Simulation summary

crystal & space group & functional & remark & result \\
\hline
In₄Co₂Sc₃ & P6̄, no. 174 & r²SCAN & the magnetic order is undecided & maximum local magnetic moment 1.10 Bohr magnetons; μ_0M 0.04 T; absolute value of the spin polarization at E_F 35 %; energy of the lowest non-ferromagnetic order relative to the ferromagnetic state -15 meV per magnetic atom \\
SnMnCu₂O₄ & P2/m, no. 10 & r2SCAN+U & - & maximum local magnetic moment 4.25 Bohr magnetons; μ_0M 0.00 T; energy of the lowest non-ferromagnetic order relative to the ferromagnetic state -5 meV per magnetic atom \\